Simulation summary

BiHgBaRb (No. 216) / r2SCAN / lowest optical phonon at the zone centre (negative if imaginary): 36.12 cm⁻¹ / mean lattice thermal conductivity at 300 K: 0.428 W/(m K) / mean lattice thermal conductivity at 300 K with a single isotope of each element: 0.428 W/(m K)
4H-SiC with an a-AlTaO$_{4}$ overlayer / r²SCAN with hybrid band edges (remark: a learned potential made the glass) / hole barrier: 2.71 eV
double perovskite WCa$_{3}$O$_{6}$, W antisite on the Ca site ($\mathrm{W_{Ca}}$), site 2a at 0 0 0 / r²SCAN with HSE06 band edges / unpaired electrons (charge -2): 0.00
α-quartz SiO2 (P3221), As on Si's site next to interstitial F / HSE06 (remark: the host may rearrange around As_Si–F_i(-2)) / net spin moment (charge -2): 0 μB
SnSi$_{3}$ (No. 63), -3% biaxial strain in the (001) plane, other dimensions held / HSE06 / theoretical band gap: 0.0 eV
Ga$_{6}$Ti (No. 194) / r2SCAN / field gradient Vzz (Ti): -1.41 ×10²¹ V/m² / field gradient's asymmetry (Ti): 0.00 / quadrupole coupling size (Ti): 8.45 MHz / highest NQR line (Ti): 1.81 MHz
HfNbO4 (P21212) / r2SCAN / energy of formation: -3.2 eV per atom
Pt$_{3}$Co$_{4}$(101) slab (No. 139), 7.9 Å film / PBEsol / net moment: 1.2 μB per atom
interfacial Zn occupying the Ga site at the Pt(001)/GaN(0001) contact, 1.42×10¹⁴ per cm² / HSE06 (remark: the reference site may not be converged; a lone dopant may differ; an idealized interface; the same calculation in r2SCAN failed its lab check on Si and Ge) / segregation energy (from the interior of GaN): -0.98 eV
SnCdPb$_{2}$Te$_{4}$ (No. 160) / PBEsol / volume: 31 Å³ per atom
AcInP$_{2}$O$_{8}$ (No. 147) / r2SCAN / mean Bader basin volume (In): 11.5 Å³ / mean Bader basin volume (Ac): 21.2 Å³ / mean Bader basin volume (P): 2.8 Å³ / mean Bader basin volume (O): 15.3 Å³
AgYGe$_{2}$S$_{4}$ (No. 10) / r2SCAN / lowest optical phonon at the zone centre (negative if imaginary): -81.65 cm⁻¹
Hf7TiO16 (P1), interstitial O, in the growth that favours it most / r²SCAN with HSE06 band edges (remark: further charges may be stable) / formation energy with Fermi level at valence band top (charge 0): 2.80 eV / formation energy with Fermi level at valence band top (charge -1): 5.14 eV / formation energy with Fermi level at valence band top (charge -2): 6.74 eV
antifluorite Li$_{2}$Te, n-type carriers / HSE06 with spin–orbit coupling / Seebeck coefficient at 300 K (doping 1e+18 per cm³): -457 μV/K / Seebeck coefficient at 300 K (doping 1e+19 per cm³): -263 μV/K / Seebeck coefficient at 300 K (doping 1e+20 per cm³): -98 μV/K / Seebeck coefficient at 300 K (doping 1e+21 per cm³): -24 μV/K
ferroelectric NbLiO$_{3}$ (No. 161), substitutional Ce on the Li site ($\mathrm{Ce_{Li}}$) / r²SCAN with HSE06 band edges (remark: further charges may be stable) / unpaired electrons (charge +3): 0.00 / unpaired electrons (charge +2): 1 / unpaired electrons (charge +1): 2
GePb$_{2}$Te$_{3}$ (No. 164) / LDA / volume: 30 Å³ per atom